{"compound": "La2LuScO6", "space_group": "P21/c", "method": "HSE", "cell volume [Å³]": 279.2, "number of formula units Z": 2, "volume per atom [Å³]": 13.96}
{"compound": "strontium selenogallate", "space_group": "Cccm", "method": "r²SCAN", "conventional cell volume [Å³]": 762.3, "number of formula units Z": 4}
{"compound": "Sr2SnSe5", "space_group": "P21212", "method": "revPBE", "unit cell volume [Å³]": 1870, "number of formula units Z": 8}
{"compound": "Ti2Ni2GaP", "space_group": "R3m", "method": "LDA", "unit cell volume (hexagonal axes) [Å³]": 245.1, "number of formula units Z": 3}
{"compound": "Lu8Y7FeO16(O2)8", "space_group": "Cm", "method": "PBE0", "conventional cell volume (Z = 2) [Å³]": 1182}
{"compound": "beta-digallium triselenide", "space_group": "Cc", "method": "r2SCAN+rVV10", "unit cell volume [Å³]": 493.0, "number of formula units Z": 4}
{"compound": "PdV2Se6", "space_group": "C2/m", "method": "rev-vdW-DF2", "cell volume V [Å³]": 354.5, "number of formula units Z": 2}
{"compound": "InAl3N3Sb", "space_group": "P3m1", "method": "vdW-DF3-opt1", "volume of the unit cell (8 atoms) [Å³]": 126.7}
{"compound": "MgZnTe2", "space_group": "R3m", "method": "GGA-PBE", "unit-cell volume (hexagonal axes) [Å³]": 383.9, "number of formula units Z": 3}
{"compound": "Hf3TaFe8", "space_group": "P3m1", "method": "r²SCAN", "unit cell volume (12 atoms) [Å³]": 171.4, "volume per atom [Å³]": 14.28}
{"compound": "C9H11NO3", "space_group": "P1", "method": "rVV10", "unit cell volume [Å³]": 215.2, "number of formula units Z": 1}
{"compound": "LaScSi", "space_group": "I4/mmm", "method": "GGA-PBE", "unit cell volume [Å³]": 304.9, "number of formula units Z": 4, "volume per atom [Å³]": 25.41}
{"compound": "KGdSeS", "space_group": "P2/m", "method": "GGA-PBEsol", "cell volume (Z = 2) [Å³]": 217.6}
{"compound": "L12 TbTl3", "method": "r²SCAN", "conventional cell volume (Z = 1) [Å³]": 105.6, "volume per atom [Å³]": 26.39}
{"compound": "CaGa", "space_group": "Cmcm", "method": "r2SCAN+rVV10", "unit-cell volume [Å³]": 203.0, "number of atoms in the cell": 8}
{"compound": "Ag2AlBO4", "space_group": "I-4", "method": "WC", "unit cell volume (16 atoms) [Å³]": 174.1}